{"compound": "SrLiP", "space_group": "P6_3/mmc, hexagonal", "method": "optPBE-vdW", "energy of formation [eV per atom]": -1.08}
{"compound": "ordered Zr3In0.5Al0.5", "space_group": "Pm-3, cubic", "method": "r2SCAN", "energy of formation [eV per atom]": -0.27}
{"compound": "C28H26N4O6", "space_group": "P-1, triclinic", "method": "r²SCAN+rVV10", "energy of formation [eV per atom]": -0.13}
{"compound": "MgZr3", "space_group": "P-6m2, hexagonal", "method": "PBEsol", "energy of formation [eV per atom]": 0.04}
{"compound": "SrPdSb", "space_group": "I4_1md, tetragonal", "method": "HSE06", "remark": "doubtful: it includes the strain energy of another functional's geometry", "energy of formation [eV per atom]": -1.06}
{"compound": "Ni2Cu4Al", "space_group": "R3m, rhombohedral", "method": "r2SCAN", "remark": "doubtful: it includes the strain energy of another functional's geometry", "energy of formation [eV per atom]": -0.03}
{"compound": "Co2Fe3Sn(PO4)6", "space_group": "P1", "method": "r²SCAN+U", "energy of formation [eV per atom]": -2.12}
{"compound": "Cd5ZnO6", "space_group": "C2/m, monoclinic", "method": "r2SCAN", "energy of formation [eV per atom]": -1.28}
{"compound": "TaPt2Ni", "space_group": "I4/mmm, tetragonal", "method": "SCAN", "remark": "doubtful: it includes the strain energy of another functional's geometry", "energy of formation [eV per atom]": -0.78}
{"compound": "TlLaO3", "space_group": "Pnma, orthorhombic", "method": "r2SCAN", "energy of formation [eV per atom]": -2.23}
{"compound": "ZrZnAg", "space_group": "P4/nmm, tetragonal", "method": "vdW-DF", "remark": "doubtful: it includes the strain energy of another functional's geometry", "energy of formation [eV per atom]": -0.09}
{"compound": "InI", "space_group": "Cmcm, orthorhombic", "system": "on the r2SCAN+rVV10 structure", "method": "RPA", "energy of formation [eV per atom]": -0.56, "measured": "formation enthalpy -27.8 kcal/mol (298 K)"}